Compound  Symmetry  Method  Result
Al$_{6}$CoCu$_{5}$  #12  r²SCAN  volume of the conventional unit cell (24 atoms) 301.6 Å³; volume per atom 12.57 Å³
BiO$_{6}$Sr$_{2}$Ta  #12  GGA-PBEsol  volume of the conventional unit cell 292.2 Å³; number of atoms in the cell 20; volume per atom 14.61 Å³